First-principles data

hexagonal GaRhNb [No. 187]
functional: r2SCAN
cell volume: 45.78 Å³
number of atoms in the cell: 3
volume per atom: 15.26 Å³

trigonal Al₃CuNiCo [No. 156]
functional: PBEsol
unit cell volume: 71.63 Å³
number of formula units Z: 1
volume per atom: 11.94 Å³

monoclinic GaBN₂ [No. 6]
functional: r2SCAN
unit-cell volume (Z = 8): 324.8 Å³
volume per atom: 10.15 Å³

tetragonal FeSn₂Te₂F₂ [No. 115]
functional: r2SCAN
cell volume (Z = 1): 159.5 Å³
volume per atom: 22.78 Å³

monoclinic ZrWSi₂ [No. 11]
functional: PET-OMat-S (machine-learned potential)
volume of the conventional unit cell (8 atoms): 126.8 Å³

tetragonal AuHf₂ [No. 139]
functional: PBE
unit-cell volume: 124.1 Å³
number of atoms in the cell: 6

orthorhombic PtTl₂S₂ [No. 36]
functional: r²SCAN+rVV10
unit cell volume (20 atoms): 488.8 Å³
volume per atom: 24.44 Å³

orthorhombic Fe₃OsB₈ [No. 38]
functional: SevenNet-l3i5 (machine-learned potential)
volume of the conventional unit cell (Z = 2): 193.7 Å³

trigonal NiRu [No. 156]
functional: MACE-MPA-0 (machine-learned potential)
conventional cell volume (Z = 4): 100.6 Å³

orthorhombic Cu₂SiS₂Te [No. 44]
functional: LDA
unit-cell volume (12 atoms): 228.7 Å³

NaCl-type ZnTe
functional: PBEsol+SOC
cell volume V: 181.6 Å³
number of atoms in the cell: 8
volume per atom: 22.70 Å³

orthorhombic FeLiN [No. 31]
functional: LDA
volume of the unit cell: 53.58 Å³
number of formula units Z: 2

orthorhombic Ga₄PAs₂Sb [No. 25]
functional: MACE-MPA-0 (machine-learned potential)
unit-cell volume (8 atoms): 194.4 Å³
volume per atom: 24.31 Å³

triclinic MoVB₂ [No. 2]
functional: PBEsol
unit-cell volume: 76.62 Å³
number of atoms in the cell: 8

rhombohedral Nb₅TiC₃ [No. 146]
functional: PBEsol
volume of the unit cell (hexagonal axes): 367.3 Å³
number of formula units Z: 3
volume per atom: 13.60 Å³

cubic Al₂NiNb₃C [No. 227]
functional: PBE
volume of the conventional unit cell (Z = 16): 1600 Å³
volume per atom: 14.29 Å³

tetragonal ZrScSi₂Sb₂ [No. 99]
functional: optB86b-vdW
unit-cell volume: 122.5 Å³
number of formula units Z: 1

Pd [Fm-3m]
functional: r2SCAN
cell volume V (4 atoms): 59.84 Å³

orthorhombic In₂La₂BaS₇ [No. 55]
functional: r²SCANh
volume of the conventional unit cell: 595.4 Å³
number of atoms in the cell: 24
volume per atom: 24.81 Å³

scheelite-type PbWO4 [I41/a]
functional: LDA
cell volume (24 atoms): 339.7 Å³

tetragonal NiLa₂ [No. 140]
functional: PET-OMat-S (machine-learned potential)
volume of the conventional unit cell: 319.7 Å³
number of atoms in the cell: 12

CuSbF6 [P-31c]
functional: r²SCAN+D3(BJ)
unit-cell volume (16 atoms): 214.2 Å³

Na3Co2O5 [C2/m]
functional: r²SCAN+U
cell volume (40 atoms): 389.2 Å³

yttrium aluminium monoclinic (Al₂Y₄O₉)
functional: PBEsol
unit cell volume: 805.3 Å³
number of atoms in the cell: 60